Computed values

compound & space group & theory & remark & result \\
\hline
Tb2CBrCl & P3m1 & r2SCAN+rVV10 & - & conventional cell volume (5 atoms) 114.5 Å³ \\
GaTi3C & P4/mbm & MACE-MPA-0 (machine-learned potential) & - & conventional cell volume (Z = 2) 140.9 Å³ \\
β-HgCu2I4 & - & r2SCAN+rVV10 & - & conventional cell volume 449.1 Å³; number of atoms in the cell 14 \\
Ga4Mn2Sc & I4/mmm & r2SCAN+rVV10 & - & conventional cell volume 214.0 Å³; number of formula units Z 2 \\
bcc Fe & - & PBEsol & - & conventional cell volume (2 atoms) 21.64 Å³; volume per atom 10.82 Å³ \\
Mg3TiCo2 & Fd-3m & r2SCAN & - & conventional cell volume (Z = 16) 1551 Å³; volume per atom 16.16 Å³ \\
CdMg2I6 & C2/m & PET-OMat-S+D3(BJ) (machine-learned potential) & - & conventional cell volume 618.7 Å³; number of atoms in the cell 18 \\
Ga2Mg2S2Se3 & P-3m1 & PET-OMat-S+D3(BJ) (machine-learned potential) & - & conventional cell volume (9 atoms) 197.8 Å³ \\
Al2PbBr6 & R3 & HSE06+D3 & - & conventional cell volume (hexagonal axes) 964.2 Å³; number of formula units Z 3; volume per atom 35.71 Å³ \\
WCs2O2F4 & C2/m & r2SCAN+D3(BJ)-ATM & - & conventional cell volume 338.6 Å³; number of atoms in the cell 18 \\
MnRuPdAl & F-43m & mBEEF & not the ground state & conventional cell volume 218.1 Å³; number of formula units Z 4 \\
NbCu3O4 & P63 & r2SCAN & - & conventional cell volume (16 atoms) 247.7 Å³ \\
Al5Cu2Ag2Ni & Cm & HSE03 & - & conventional cell volume (Z = 2) 302.7 Å³ \\
IrTi3Zr2 & R-3m & HSE06 & - & conventional cell volume (hexagonal axes) 327.7 Å³; number of atoms in the cell 18 \\
ordered GeSe0.25Te0.75 & Pm & r2SCAN & - & conventional cell volume (8 atoms) 216.4 Å³; volume per atom 27.06 Å³ \\
MoCsO2F3 & Imma & r2SCAN & - & conventional cell volume (Z = 4) 514.1 Å³ \\